According to r²SCAN+rVV10, Rb2KBi (space group P63/mmc) has a nearest neighbours (K–Bi) of 3.59 Å and a nearest neighbours (Rb–Rb) of 3.79 Å.